First-principles data

According to r2SCAN+rVV10 and r2SCAN, Sr2CaSnSe4 [P2/m] has a valence-band Fröhlich constant of 2.29, a polaron binding energy for holes of 50 meV, a polaron effective mass mp* (holes) of 0.99 m0 and an average energy of the polar longitudinal-optic modes of 21 meV.

According to r2SCAN with HSE06 band edges, a sulfur vacancy in CdGa4As4S [R3m] has a no. of unpaired electrons for defect charge 0 of 0.00 and a no. of unpaired electrons for defect charge -1 of 1.

According to r2SCAN, the (10-11) surface of YZr2 [P6/mmm] (remark: on (10−11), C next to Zr, H to Y and Zr) has a r2SCAN CH4(g) dissociative chemisorption barrier of 0.31 eV, a r2SCAN E_act for CH4_ads dissociation of 0.52 eV and a r2SCAN TS energy for CH4 dissociation relative to the gas-phase molecule and clean surface of 0.31 eV.

At the r2SCAN+rVV10 level, NaTmS2(0001) on top of BaSi2O5(100) shows a work of interfacial separation of 0.927 J/m², a minimum distance across the interface d_min of 2.28 Å and an interfacial dipole of -0.222 eV.

At the r2SCAN+rVV10 shifted to the HSE06 gap level, C7H10BrNO4S [P-1] shows a refractive index extrapolated to infinite wavelength of 1.71, a high-frequency dielectric constant of 2.93, a real part of the complex refractive index at 589 nm of 1.74, a long-wavelength refractive-index anisotropy of 0.279, a double refraction for 589 nm light of 0.311 and an Abbe number of 31.

At the r2SCAN level, boron suboxide [R-3m] shows an optical dielectric constant calculated with r2SCAN of 5.59.

According to MACE-MPA-0 (machine-learned potential), Ta4AuGa [I422] has a Hill-averaged shear modulus GH of 49.54 GPa, an E_Hill of 138.6 GPa, a c11 of 294.9 GPa, a c12 of 214.7 GPa, a c13 of 176.9 GPa and a c33 of 332.4 GPa.

According to r2SCAN, Nb3W2Mo3 [Immm] has a shortest W–Mo distance of 2.70 Å and a shortest Nb–Mo distance of 2.77 Å.